Simulation summary

Compound, Symmetry, System, Functional, m_h* (harmonic average over directions) [mₑ]
chlorine, Pbca, at 8 GPa, r2SCAN+D3(BJ), 1.399
CsLuO₂, P6₃/mmc, -, rMS-RPBEl, 1.284